DFT results

## Rb2Se3 (Cmc21), CB electrons
r2SCAN+SOC results
remark: The undoped crystal's own electrons and holes change the coefficient by 10 μV/K or more up to 10¹⁸ per cm³ at 900 K, and the second set's often at heavier doping and lower temperature too. Those values hang on the gap, and on giving electrons and holes the same relaxation time. r2SCAN usually makes a gap too narrow. HSE06 gives these bands a gap of 1.55 eV
max. power factor/τ (T = 300 K): 6.3 ×10¹⁰ W/(m K² s)
max. power factor/τ (T = 600 K): 17 ×10¹⁰ W/(m K² s)
max. power factor/τ (T = 900 K): 26 ×10¹⁰ W/(m K² s)

## Cu2In2TeS3 (C2)
r²SCAN results
phonon free energy at 50 K: 30 meV per atom
phonon free energy at 100 K: 25 meV per atom
phonon free energy at 200 K: 4 meV per atom
phonon free energy at 298 K: -29 meV per atom
phonon free energy at 600 K: -170 meV per atom
phonon free energy at 1000 K: -417 meV per atom

## CaLaNiSi (R3m)
r2SCAN+rVV10 results
occupation n_5d per La atom: 2.2
centre of gravity of the occupied La 5d states with respect to the Fermi energy: -1.75 eV
occupation n_4f per La atom: 0.2
centre of gravity of the occupied La 4f states with respect to the Fermi energy: -1.48 eV
occupation n_3d per Ni atom: 8.9
centre of gravity of the occupied Ni 3d states with respect to the Fermi energy: -2.03 eV

## Ag3Al (Pm-3m)
r²SCAN results
shear modulus of elasticity: 24 GPa
Young's modulus: 67 GPa

## Cs2NaCoC6N6 (Fm-3m), (001) biaxial strain, ε = +3.6%
HSE06 results
mean atomic volume: 21.8 Å3/atom

## ZrN (100)/1L SnO contact
r2SCAN+rVV10 results
unrelaxed separation energy per unit area: 0.799 J m⁻²
height of the monolayer above the substrate surface: 3.04 Å
work function Φ of the contact: 2.28 eV
vacuum-level shift ΔE_vac upon sheet adsorption: 0.981 eV

## Sr8Bi4H2O (I4/mmm)
r2SCAN+rVV10 results
effective mass of electrons: 0.72 m_e

## MnFeCo2Ga4 (C2/m)
r²SCAN results
Co–Ga nearest-neighbor distance: 2.57 Å
Fe–Ga nearest-neighbor distance: 2.59 Å
Mn–Ga nearest-neighbor distance: 2.60 Å

## EuSc2Te4 (P2/m)
r2SCAN+rVV10 results
ρλ along the worst axis: 656 ×10⁻¹⁶ Ω m²
spin polarisation of the current: 87 %

## Nb5Fe4Au (P4/mmm)
r²SCAN results
remark: doubtful
mean atomic volume: 15.2 Å3/atom

## Sc5HfAl6 (Immm)
r²SCAN results
σ_abs/V for a small spherical nanoparticle in water at λ = 400–700 nm: 14 μm²/μm³
σ_abs/V for a small spherical nanoparticle in water at λ = 700–1350 nm: 3.6 μm²/μm³

## MgSn(PO4)2 (C2/m), hole carriers
r2SCAN+SOC results
300 K Seebeck coefficient when doped to 1e+18 carriers per cubic centimeter: 684 uV/K
300 K Seebeck coefficient when doped to 1e+19 carriers per cubic centimeter: 486 uV/K
300 K Seebeck coefficient when doped to 1e+20 carriers per cubic centimeter: 292 uV/K
300 K Seebeck coefficient when doped to 1e+21 carriers per cubic centimeter: 118 uV/K

## Fe2PtO (C2)
r²SCAN results
magnetisation μ0M: 1.65 T
spin polarisation at the Fermi level: -50 %

## Mg2Ga2SeS4 (P-3m1)
rev-vdW-DF2 results
E_exf per unit area: 16.1 meV/Å²

## Y2AuIn3 (Pmm2)
r²SCAN results
occupation n_4d per Y atom: 2.1
centre of gravity of the occupied Y 4d states with respect to the Fermi energy: -2.17 eV
occupation n_5d per Au atom: 9.6
centre of gravity of the occupied Au 5d states with respect to the Fermi energy: -4.96 eV
occupation n_5s per In atom: 1.1
centre of gravity of the occupied In 5s states with respect to the Fermi energy: -6.29 eV

## CrFe2As6 (P2/m)
r²SCAN results
orbital-resolved DOS at EF for Cr 3d (eV⁻¹ per Cr atom): 1.12
orbital-resolved DOS at EF for Fe 3d (eV⁻¹ per Fe atom): 0.30
orbital-resolved DOS at EF for As 4s (eV⁻¹ per As atom): 0.006
orbital-resolved DOS at EF for As 4p (eV⁻¹ per As atom): 0.11